Computed values

orthorhombic KH$_{5}$ in #44 by r2SCAN shifted to the HSE06 gap -> refractive index extrapolated to infinite wavelength 1.59, optical dielectric constant 2.52, real part of the complex refractive index at 589 nm 1.63, long-wavelength birefringence 0.165, birefringence (λ = 589 nm) 0.197, Abbe number (ν$_{d}$) 18
orthorhombic ZrSn$_{2}$ in #70 by DFT (r2SCAN) -> bare Drude plasma energy 4.70 eV, minimum unscreened ħω_p over polarizations 4.53 eV, energy of the lowest plasmon mode 15.48 eV, opaque-surface solar absorptance α$_{sol}$ 43 %, visible transmittance T$_{vis}$ at a film thickness of 10 nm 20 %, bandwidth of hyperbolic dispersion 0.00 eV
monoclinic Ba$_{5}$Co$_{4}$MnO$_{14}$ in #4 by r2SCAN+U -> mean Bader effective charge Q$_{B}$ of Ba 1.61 e, mean Bader effective charge Q$_{B}$ of Co 1.57 e, mean Bader effective charge Q$_{B}$ of Mn 1.96 e, mean Bader effective charge Q$_{B}$ of O -1.16 e
rhombohedral CrGeTe$_{3}$ in #148 by r2SCAN+rVV10 -> interlayer sliding barrier 1.89 meV Å⁻², sliding energy barrier (higher value if there are two interlayer gaps) 1.89 meV Å⁻²